Simulation summary

Task: estimate the r2SCAN+U shifted to the HSE06 gap result for CoPO4 [Pna2_1].
Answer: refractive index at long wavelengths 1.71, electronic permittivity 2.92, refractive index at 589 nm 1.79, birefringence at long wavelengths 0.095, birefringence at 589 nm 0.129 and Abbe number 9.2

Q: What does r2SCAN+rVV10 give for LiPdPaTe3 [P2_1/m]?
A: The bulk over shear modulus is 1.72, the longitudinal sound speed is 2.75 km/s, the transverse sound speed is 1.57 km/s, the mean sound speed is 1.75 km/s, the Debye temperature is 176 K and the minimum lattice thermal conductivity is 0.38 W/(m K).

Q: What does r2SCAN with spin–orbit coupling give for Sr2TeSe [R3m]?
A: The r2SCAN gap with the coupling is 1.95 eV.

Q: What does HSE06 give for K2Ag4S3 [C2/m]?
A: The Young's modulus in HSE06 is 36 GPa, the shear modulus is 14 GPa, the bulk modulus is 34 GPa, the shear modulus of the softest plane and direction is 8.7 GPa and the share of the volume's shrinking that falls along the least compressible direction is 23.5 %.